SevenNet-l3i5 (machine-learned potential) run on ZrTa3C4 (R-3m) finished: cell volume V (hexagonal axes) = 280.5 Å³, number of atoms in the cell = 24
r²SCAN run on LiTaOsSi (F-43m) finished: cell volume V (16 atoms) = 220.5 Å³
r²SCAN run on Ra4Cu3TeO12 (C2/m) finished: cell volume V (Z = 2) = 566.4 Å³
r²SCAN+rVV10 run on Zr5Ge2Sb2 (Cmce) finished: cell volume V = 762.8 Å³, number of formula units Z = 4
DFT-LDA run on Nb3Mn3GaGe2 (P-62m) finished: cell volume V = 124.1 Å³, number of formula units Z = 1
optB86b-vdW run on K2AgIn3Se6 (C2/c) finished: cell volume V (Z = 8) = 2907 Å³
PET-MAD-S 1.6+D3(BJ) (machine-learned potential) run on In7AlAs8 (R3m) finished: cell volume V (hexagonal axes) = 1309 Å³, number of atoms in the cell = 48
GGA-PBEsol run on copper(II) sulfide (P4_2/mmc) finished: cell volume V (Z = 2) = 69.49 Å³